{"compound": "Ni2Cu5Sn4Sb4", "space_group": "P-3m1", "system": "(11-20) surface, slab: large", "method": "r²SCAN", "meta-GGA (r2SCAN) adsorption energy for *S [eV]": -1.17}
{"compound": "amorphous Si68B17Al9Ba6 oxynitride with 21% N", "method": "r2SCAN+rVV10", "remark": "a learned potential made the glass", "cv (harmonic, 500 K) [J g⁻¹ K⁻¹]": 0.890, "cv (harmonic, 600 K) [J g⁻¹ K⁻¹]": 0.952}
{"compound": "half-Heusler ErAuSn", "space_group": "F-43m", "system": "at 600 K", "method": "r²SCAN", "frequency below which phonons contribute 50% of κL in 100 nm grains [cm⁻¹]": 57, "frequency below which phonons contribute 90% of κL in 100 nm grains [cm⁻¹]": 121}
{"compound": "monoclinic LaMg2MnGaP4", "space_group": "P2_1/m", "method": "r2SCAN+rVV10", "atomic volume [Å³/atom]": 22.6}
{"compound": "hexagonal BaNb4O11", "space_group": "P6_322", "method": "r²SCAN", "mass density [g/cm³]": 5.25}
{"compound": "monoclinic RbLiH2Br2Cl2", "space_group": "C2", "system": "+2.4% uniaxial strain along [010]", "method": "r²SCAN", "electron band mass [m₀]": 0.44}
{"compound": "Sr2Eu2As2O", "space_group": "I4/mmm", "method": "r2SCAN+rVV10", "volume magnetization μ0M [T]": 0.89, "spin polarization of the density of states at the Fermi level [%]": 87}
{"compound": "cubic Mg3CdSe4", "space_group": "P-43m", "system": "p-type carriers", "method": "HSE06+SOC", "thermoelectric power at room temperature and a carrier density of 1e+18 cm⁻³ [uV/K]": 576, "thermoelectric power at room temperature and a carrier density of 1e+19 cm⁻³ [uV/K]": 379, "thermoelectric power at room temperature and a carrier density of 1e+20 cm⁻³ [uV/K]": 193, "thermoelectric power at room temperature and a carrier density of 1e+21 cm⁻³ [uV/K]": 68}
{"compound": "tetragonal Sr2SnO4", "space_group": "P4_2/ncm", "system": "C substituting for O (site 1 of 3), 1 in 16", "method": "GGA-PBEsol", "calculated highest occupied to lowest unoccupied eigenvalue gap [eV]": 0.305}
{"compound": "Na2Ag2ThTe4", "space_group": "C2/m", "method": "r2SCAN+rVV10", "hole effective mass along the b axis [m₀]": 0.21, "effective mass of holes at an angle of 21° to [10−1] [m₀]": 1.6, "effective mass of holes at an angle of 17° to [101] [m₀]": 2.5}
{"compound": "rhombohedral In7As2Sb5", "space_group": "R3m", "system": "-1.5% uniaxial strain along [11-20]", "method": "PET-MAD-S 1.6 (machine-learned potential)", "remark": "without LO-TO splitting", "top zone-centre optical mode [cm⁻¹]": 212}
{"compound": "rhombohedral Sr3RhAmO6", "space_group": "R-3c", "method": "r²SCAN", "number of 2p electrons per oxygen atom in filled states": 5.1, "occupied O 2p band centre relative to the VBM [eV]": -3.81}
{"compound": "tetragonal LaPdAlSi2", "space_group": "I-4m2", "method": "r²SCAN", "Fermi-level density of states [per eV per atom]": 0.24}
{"compound": "orthorhombic Mg2Zn3S4Se", "space_group": "Imm2", "system": "(010) surface, 7.8 Å film", "method": "GGA-PBEsol", "surface ionization potential [eV]": 5.99}
{"compound": "rhombohedral HgInAsSe", "space_group": "R3m", "system": "(0001) surface, top layer a half-occupied layer of Hg, then As", "method": "r2SCAN+rVV10", "work function φ [eV]": 4.59}
{"compound": "W2FeB2", "space_group": "P4/mbm", "system": "(100) surface, ending in half a plane of Fe over B", "method": "r²SCAN", "work function φ [eV]": 4.42}
{"compound": "monoclinic Hg3PuS2Cl6", "space_group": "C2/m", "method": "r2SCAN+rVV10", "atomic volume [Å³/atom]": 27.1}
{"compound": "monoclinic HgRuCl6", "space_group": "C2/m", "method": "r2SCAN+rVV10", "me* along [101] [m₀]": 6.4, "me* along [10−1] [m₀]": 14, "conduction-band effective mass along b [m₀]": 27}
{"compound": "Nb0.5V0.5", "space_group": "Im-3m", "system": "configurationally random alloy", "method": "r²SCAN", "ΔH_mix [meV atom⁻¹]": 64.6, "interaction parameter of mixing Ω_mix [eV per shared site]": 0.258, "mass density [g/cm³]": 7.60, "deviation from Vegard's law, (V − V_Vegard)/V_Vegard [%]": 1.3}
{"compound": "Cu2MgS2", "space_group": "P-3m1", "method": "r2SCAN+SOC", "Seebeck coefficient α at 900 K without doping [uV/K]": -548}
{"compound": "NiGa2O4", "space_group": "Imma", "method": "r2SCAN+U and HSE06", "ε(0)": 9.9}
{"compound": "orthorhombic ScTi4N5", "space_group": "Immm", "method": "r²SCAN", "shortest Ti–N bond length [Å]": 2.11, "shortest Sc–N bond length [Å]": 2.14}
{"compound": "monoclinic IrNi3Ge2Si2", "space_group": "Pm", "system": "-2.4% uniaxial strain along [001]", "method": "PET-OMat-S (machine-learned potential)", "atomic volume [Å³/atom]": 13.5}
{"compound": "cubic NiGaGe", "space_group": "F-43m", "system": "(111) surface, top layer Ga, then Ni and, on the other side, top layer Ge, then Ni", "method": "r²SCAN", "average surface energy [J/m2]": 1.10, "mean surface stress (fxx + fyy)/2 (tension positive) [N/m]": 1.0}
{"compound": "rhombohedral MnIn4SnSe8", "space_group": "R3m", "method": "r2SCAN+rVV10", "plasma frequency [eV]": 1.69, "root-mean-square Fermi velocity [×10⁵ m/s]": 6.09, "product of electrical resistivity ρ and carrier mean free path λ [×10⁻¹⁶ Ω m²]": 108, "minimum plasma frequency [eV]": 1.68, "maximum Drude plasma frequency [eV]": 1.69, "resistivity–mean free path product along the best axis [×10⁻¹⁶ Ω m²]": 106}
{"compound": "L12-ordered Fe3Pt", "system": "+1.5% uniaxial strain along [110]", "method": "r²SCAN", "net magnetization [μ_B/atom]": 2.32, "experiment": "unstrained Fe3Pt (Cu3Au type, Pm-3m): saturation moment per atom 2.24 μB (0 K, ordered state)"}
{"compound": "monoclinic Y6SbP3S2", "space_group": "C2/m", "method": "r²SCAN", "ε″ (interband, 0.5 eV)": 6.2, "ε″ (interband, 0.75 eV)": 1.9, "ε″ (interband, 1 eV)": 1.7, "ε″ (interband, 1.25 eV)": 2.1, "ε″ (interband, 1.5 eV)": 2.3, "ε″ (interband, 2 eV)": 4.2}
{"compound": "orthorhombic GeS(100) deposited on cubic LiCl(100)", "method": "r2SCAN+rVV10", "separation work [J/m2]": 0.250, "minimum interfacial distance [Å]": 3.38, "interface dipole [eV]": -0.0689}
{"compound": "cubic Li4PbCu3F12", "space_group": "Im-3", "method": "r2SCAN+U", "energy above the convex hull [meV atom⁻¹]": 0.0, "mass density [g/cm³]": 5.26, "ΔEf with SOC [eV atom⁻¹]": -2.501}
{"compound": "γ-Ag3SI", "method": "r²SCAN", "remark": "without LO-TO splitting", "top zone-centre optical mode [cm⁻¹]": 249}
{"compound": "hexagonal SrLaAl", "space_group": "P6_3/mmc", "method": "r²SCAN", "L* (CIELAB colour)": 79, "a* (CIELAB colour)": 1, "b* (CIELAB color)": 4, "CIE 1976 a,b chroma": 5}
{"compound": "HfMoAs", "space_group": "P-62m", "method": "r²SCAN", "energy below which phonons contribute half of the electrical resistivity at 77 K [meV]": 15}